DFT results

Task: estimate the r2SCAN meta-GGA result for the (101) surface of CaRuZn (space group Imma) (ending in RuZn2 over Ca and, on the other side, ending in Ca over Ru).
Answer: mean surface energy 1.31 J/m² and mean tensile surface stress averaged over directions 0.8 N/m

Q: What does r2SCAN meta-GGA give for a (100) slab of CoMn₄O₈ (space group C2/m) (terminated by 2 O over CoMn₂ and, on the other side, terminated by 2 O over 2 Mn)?
A: The mean surface energy is 1.02 J/m² and the mean tensile surface stress averaged over directions is 2.4 N/m.

Q: What does r2SCAN meta-GGA give for a (301) slab of Ag₂CdGeO₄ (space group I4̄) (terminated by a half-occupied layer of O over O and Cd and, on the other side, terminated by O over Ag, a half-occupied layer of O and Ag)?
A: The mean surface energy is 0.66 J/m² and the mean tensile surface stress averaged over directions is 0.6 N/m.

Q: What does r2SCAN meta-GGA give for a (110) slab of spinel CuCr₂Se₄ (terminated by a half-occupied layer of Se over Cr and, on the other side, terminated by a half-occupied layer of Se over CuCrSe₂)?
A: The mean surface energy is 0.87 J/m² and the mean tensile surface stress averaged over directions is -0.1 N/m.

Task: estimate the r2SCAN meta-GGA result for the (001) surface of La2IrGa10 (space group I4/mmm) (ending in Ga over 2 Ga and, on the other side, ending in La over Ga).
Answer: mean surface energy 1.02 J/m² and mean tensile surface stress averaged over directions 0.0 N/m

Task: estimate the r2SCAN meta-GGA result for the (001) surface of HfTiCu2Si4 (space group P4mm) (ending in Si over Hf and, on the other side, ending in 2 Cu over Si and Ti).
Answer: mean surface energy 2.04 J/m² and mean tensile surface stress averaged over directions 1.1 N/m

Task: estimate the r2SCAN meta-GGA result for a (011) slab of VMoAs₂ (space group Pmc2₁) (terminated by As over As and VMo).
Answer: mean surface energy 1.30 J/m² and mean tensile surface stress averaged over directions 2.9 N/m

Q: What does r2SCAN meta-GGA give for a (100) slab of Er₅Mg₂₄ (space group I4̄3m) (terminated by 2 Mg over Er and, on the other side, terminated by 4 Mg over 4 Mg and 2 Er)?
A: The mean surface energy is 0.94 J/m² and the mean tensile surface stress averaged over directions is 0.5 N/m.

Q: What does r2SCAN meta-GGA give for a (001) slab of Ca₈In₃ (space group P1̄) (terminated by a half-occupied layer of Ca over Ca and, on the other side, terminated by a half-occupied layer of Ca over 3 Ca)?
A: The mean surface energy is 0.62 J/m² and the mean tensile surface stress averaged over directions is 0.7 N/m.

Task: estimate the r2SCAN meta-GGA result for a (101̄1) slab of Zr₂PbC MAX phase (terminated by Zr over C and, on the other side, terminated by Pb over Zr and C).
Answer: mean surface energy 1.63 J/m² and mean tensile surface stress averaged over directions 2.2 N/m

Q: What does r2SCAN meta-GGA give for a (512̄) slab of CuBeGaSe₃ (space group Cm) (terminated by Se over CuBeGaSe₂ and, on the other side, terminated by CuBeGaSe₂ over Se)?
A: The mean surface energy is 0.46 J/m² and the mean tensile surface stress averaged over directions is 0.5 N/m.

Q: What does r2SCAN meta-GGA give for a (110) slab of Mg₂CoIr₅B₂ (space group P4/mbm) (terminated by 2 Co over MgIr₂ and, on the other side, terminated by MgIr₂ over B)?
A: The mean surface energy is 2.21 J/m² and the mean tensile surface stress averaged over directions is 2.9 N/m.

Q: What does r²SCAN+rVV10 give for the (001) surface of Cd2SnSiAs4 (space group I-4) (ending in half a plane of CdSn over 2 As)?
A: The mean surface energy is 0.97 J/m² and the mean tensile surface stress averaged over directions is 1.6 N/m.

Q: What does r2SCAN meta-GGA give for a (100) slab of NbRu₂Ir (space group P4/mmm) (terminated by NbRu over RuIr and, on the other side, terminated by RuIr over NbRu)?
A: The mean surface energy is 3.15 J/m² and the mean tensile surface stress averaged over directions is 3.4 N/m.

Q: What does r2SCAN meta-GGA give for a (001) slab of Zr₄Co₃Rh (space group Pm) (terminated by Rh over Zr and, on the other side, terminated by Co over Zr)?
A: The mean surface energy is 1.90 J/m² and the mean tensile surface stress averaged over directions is 2.0 N/m.

Task: estimate the r2SCAN meta-GGA result for a (001) slab of BeCdSn₂P₄ (space group I4̄) (terminated by a half-occupied layer of P over CdSn and, on the other side, terminated by a half-occupied layer of P over BeSn).
Answer: mean surface energy 0.83 J/m², filled surface states above valence top 0.14 eV, empty surface states below conduction bottom 0.47 eV and mean tensile surface stress averaged over directions 1.0 N/m